Computed values

PdAgTl (P6₃/mmc)
functional: G0W0 from r2SCAN
G0W0 electron lifetime at 2 eV: 14.4 fs
electron inelastic mean free path λ at 2 eV in the G0W0 approximation: 16.9 nm
electron inelastic mean free path λ at 5 eV in the G0W0 approximation: 3.4 nm
τ_h at 2 eV (G₀W₀): 14.4 fs
hole IMFP at 2 eV (G0W0): 2.5 nm